NiZrN2 [C2/m]
functional: r2SCAN
total magnetic moment per atom: 0.00 Bohr magnetons per atom

MgPd14Cu [Amm2]
functional: r2SCAN
electric field gradient Vzz at Mg: -0.48 ×10²¹ V/m²
ηQ(Mg): 0.98
magnitude of the Mg quadrupole coupling constant: 2.33 MHz
highest ν_NQR(Mg): 0.619 MHz
electric field gradient Vzz at Cu: 2.63 ×10²¹ V/m²
ηQ(Cu): 0.17

K4OSe [P21/c]
functional: r²SCAN+rVV10
energy above the ground-state hull: 72 meV atom⁻¹
cohesive energy: 2.72 eV atom⁻¹
ρ: 2.37 g/cm3

MgZrCoPt [F-43m]
functional: r2SCAN
N(EF) with SOC: 0.34 per eV per atom
atomization energy per atom with SOC: 4.92 eV atom⁻¹

FeSeS [Pmn21], strained +0.75% in shear between [010] and [001]
functional: LDA
theoretical minimum direct energy gap: 0.859 eV

plutonium oxyfluoride [P4/nmm]
functional: r²SCAN shifted to the HSE06 gap
n(E ⊥ c) at 589 nm: 2.01
index of refraction along c at a wavelength of 589 nm: 1.93

ScTiSbO6 [P-31c]
functional: r2SCAN
frequency of the highest polar LO mode: 746 cm^-1

Li4MnVW2O12 [P1]
functional: r²SCAN+U
average electron effective mass: 0.89 m_e

LaMg2Ru [Cmcm]
functional: r2SCAN
rigidity modulus: 22.1 GPa
E-modulus: 57.5 GPa
Poisson's coefficient ν: 0.30
ρ: 5.14 g/cm3
K: 48.7 GPa
universal elastic anisotropy index: 1.1

Nb5O12F [Pmma]
functional: r2SCAN
energy offset between the first and second valence bands: 0.00 eV

TbTiSi [P4/nmm]
functional: r²SCAN+DMFT at 600 K with a fixed double counting, paramagnetic
remark: 4f levels left out; 4f moments left out
gap in the paramagnetic DMFT spectral function: 0.0 eV
DMFT mass enhancement 1/Z: 1.18
Sommerfeld coefficient γ per formula unit from DMFT: 10.3 mJ/(mol K²)
largest instantaneous local magnetic moment along one axis from DMFT: 1.62 μB
DMFT long-time local moment along one axis in the paramagnetic state, maximum over sites: 0.28 μB

Cd3BeO4 [Pmn21], temperature: 600 K
functional: r2SCAN
phononic part of the thermal conductivity: 2.3 W/m·K
lattice thermal conductivity without isotope scattering: 2.4 W/m·K
κL at 100 nm grain size: 1.9 W/m·K
phonon thermal diffusivity: 0.80 mm²/s
constant-volume volumetric heat capacity ρc_v: 2.93 MJ/(m³ K)
mode-heat-capacity-weighted average anharmonic linewidth as a percentage of frequency: 4.7

LaRu2C2 [Fddd]
functional: r2SCAN
C 2p electron count per atom (filled states): 3.1
C 2p-band center vs. EF (occupied states): -5.08 eV

CdMgAsO4F [C2/c]
functional: PBEsol
remark: without LO-TO splitting
ω_max(Γ): 833 cm^-1

(OF3)(PF6) [P63]
functional: BSE on r²SCAN
linear dichroism at the O 1s absorption edge: 16.30 Mb
BSE core-exciton binding energy of the first O K-edge peak: 4.3 eV

HfPtCu [I4mm]
functional: r2SCAN
interband contribution to ε2 at 3 eV: 12
interband contribution to ε2 at 5 eV: 14